crystal; space group; theory; remark; highest Γ-point phonon frequency [1/cm]
BaAg5; F-43m; PBEsol; without LO-TO splitting; 208